## monoclinic ZrMoSi4 in P2, no. 3
MACE-MPA-0 (machine-learned potential) results
unit-cell volume (18 atoms): 269.6 Å³

## Hg3ZnTe4 in R3m
HSE06 results
volume of the unit cell (hexagonal axes): 808.7 Å³
number of formula units Z: 3

## tetragonal CsSrSb in P4/nmm, no. 129
HSE06 results
unit cell volume: 290.6 Å³
number of atoms in the cell: 6

## tetragonal Ac2SnTe in I41/amd, no. 141
r²SCAN results
unit cell volume: 631.7 Å³
number of atoms in the cell: 16

## monoclinic BaY2Mo4O16 in C2/c, no. 15
r²SCAN results
cell volume (92 atoms): 1273 Å³
volume per atom: 13.84 Å³

## orthorhombic GaTaO4 (gallium tantalate) in Cmmm, no. 65
r²SCAN results
cell volume V (Z = 2): 130.6 Å³

## Ba3CaCr4(PO4)8 in C2
HSE06 results
volume of the conventional unit cell: 1251 Å³
number of formula units Z: 2
volume per atom: 13.03 Å³

## rhombohedral KRu(CO3)2 in R-3, no. 148
r²SCAN results
unit cell volume (hexagonal axes): 369.9 Å³
number of formula units Z: 3

## orthorhombic LaIrC2 in Amm2, no. 38
r²SCAN results
cell volume V: 121.6 Å³
number of atoms in the cell: 8

## tetragonal HgGa2SiAs4 in I-42m, no. 121
r²SCAN results
unit cell volume: 374.1 Å³
number of atoms in the cell: 16
volume per atom: 23.38 Å³

## rhombohedral In2PAs in R3m, no. 160
PBE results
cell volume (hexagonal axes): 336.1 Å³
number of formula units Z: 3
volume per atom: 28.01 Å³

## beta-germanium(IV) nitride
SevenNet-0+D3(BJ) (machine-learned potential) results
conventional cell volume: 174.7 Å³
number of atoms in the cell: 14